Simulation summary

HSE06 hybrid DFT gives Sm2Ga2Te (space group R-3m) (remark: 4f moments left out) a net magnetic moment of 0.0 μB/atom. r2SCAN+rVV10 predicts that Ta₄CoAs (space group P4/mcc) has a net magnetic moment of 0.0 μB/atom. r2SCAN+rVV10 predicts that CsCdPuS₃ (space group Cmcm) has a net magnetic moment of 0.8 μB/atom. r2SCAN meta-GGA gives YCo₆Sn₆ (space group P6/mmm) a net magnetic moment of 0.0 μB/atom.